Calculated properties

Calculations on B4O13Sr7 (No. 15) with r²SCAN shifted to the HSE06 gap yield a long-wavelength index of refraction of 1.72, an optical permittivity ε_opt of 2.94, a 589 nm refractive index of 1.73, a static electronic birefringence of 0.014, a birefringence at 589 nm of 0.014 and an Abbe number of 58. Calculations on Br8Ca2MgPb (No. 10) with r²SCAN shifted to the HSE06 gap + spin-orbit coupling yield a long-wavelength index of refraction of 1.93, an optical permittivity ε_opt of 3.73, a 589 nm refractive index of 2.00, a static electronic birefringence of 0.071, a birefringence at 589 nm of 0.082 and an Abbe number of 19. With r²SCAN+rVV10 shifted to the HSE06 gap, we obtain for CdGa4Sb4S (R3m) a long-wavelength index of refraction of 3.43, an optical permittivity ε_opt of 11.8, a 589 nm refractive index of 4.26, a static electronic birefringence of 0.110, a birefringence at 589 nm of 0.390 and a direct absorption onset at α = 1 μm⁻¹ of 0.95 eV. With r²SCAN+U shifted to the HSE06 gap, we obtain for F2FeNaO6P2 (No. 14) a long-wavelength index of refraction of 1.62, an optical permittivity ε_opt of 2.64, a 589 nm refractive index of 1.65, a static electronic birefringence of 0.013, a birefringence at 589 nm of 0.015 and an Abbe number of 28.